Calculated properties

Task: estimate the HSE result for Cu₁₆NbP₁₅N₃₂ (I4̄).
Answer: calculated band gap with spin-orbit coupling 2.86 eV, density 5.36 g/cm³ and energy above competing phases 23 meV/atom

Task: estimate the r²SCAN result for Ca₂TaPt₃Ge₄ (P4̄m2).
Answer: shear modulus 31.0 GPa, Young's modulus 85.5 GPa, Poisson ratio 0.38, density 9.90 g/cm³ and hydrostatic bulk modulus 120 GPa

Task: estimate the r²SCAN result for Li₄(OH)₃Cl (P2₁/m).
Answer: electrons per atom (filled shells, O 2p) 5.3, band centre from the valence band top (filled shells, O 2p) -1.54 eV, electrons per atom (filled shells, H 1s) 0.3, band centre from the valence band top (filled shells, H 1s) -4.32 eV, electrons per atom (filled shells, Cl 3p) 5.7 and band centre from the valence band top (filled shells, Cl 3p) -1.45 eV

Q: What does MACE-MPA-0 (machine-learned potential) give for SrCaTiO₄ (Cmcm) (remark: without LO-TO splitting)?
A: The highest zone-center phonon is 820 cm⁻¹.

Q: What does r²SCAN give for a HfFe₆Ga₆(010) slab (Immm) (HfGa₄-terminated, with Ga beneath)?
A: The work function is 4.73 eV.

Task: estimate the r²SCAN result for Ag₅Au₅Zn₂ (C2/m).
Answer: bulk modulus 121 GPa

Q: What does r²SCAN give for MgPt₆Bi (P4/mmm)?
A: The mean Bader basin volume (Mg) is 5.0 Å³, the mean Bader basin volume (Pt) is 18.2 Å³ and the mean Bader basin volume (Bi) is 16.4 Å³.

Task: estimate the r²SCAN result for CaCu₂F₈ (I422).
Answer: electronic permittivity 2.64, ionic permittivity 2.44, refractive index 1.62, birefringence 0.078, reflectance below the gap 0.057 and electronic polarisability 12.2 Å³ per formula unit

Task: estimate the HSE result for Na₂AgMnCl₅ (Cmc2₁).
Answer: calculated least direct gap 4.49 eV

Q: What does r²SCAN + SOC give for RuAs4 (P-1)?
A: The r2SCAN gap with the coupling is 0.63 eV.

Task: estimate the r²SCAN+U result for a Na₆MnO₄(112̄0) slab (P6₃mc) (terminated by Na (out of NaO), with O (out of NaO) and Na beneath).
Answer: moment within spheres of topmost atoms (Mn) 3.89 μB

Q: What does HSE give for ThOBr2 (R3m)?
A: The calculated band gap is 4.17 eV.

Task: estimate the r²SCAN + SOC result for mobile holes (h⁺) in K₃As (P6₃/mmc) (remark: The undoped crystal's own electrons and holes change the coefficient by 10 μV/K or more up to 10¹⁹ per cm³ at 600 K and up to 10²⁰ at 900 K, and the second set's often at heavier doping and lower temperature too. Those values, of which some even have their sign reversed, hang on the gap, and on giving electrons and holes the same relaxation time. r2SCAN usually makes a gap too narrow. HSE06 gives these bands a gap of 0.71 eV; The holes are so heavy that they may hop rather than move in bands, which the calculation assumes).
Answer: highest power factor over relaxation time (300 K) 24 ×10¹⁰ W/(m K² s), highest power factor over relaxation time (600 K) 24 ×10¹⁰ W/(m K² s) and highest power factor over relaxation time (900 K) 23 ×10¹⁰ W/(m K² s)

Task: estimate the r²SCAN result for a neutral oxygen vacancy in In₂Ga₄O₉ (C2/m) (O-rich regime).
Answer: formation energy 4.10 eV

Q: What does r²SCAN+U give for Cs4BaPu3O12 (R-3)?
A: The sizes of spin moments (with spin-orbit coupling, Pu) is 1.73 μB.

Q: What does r²SCAN give for an Au₂Cd₃In(101̄1) slab (P3m1) (remark: perhaps lowered by a distortion)?
A: The surface energy is 0.54 J/m².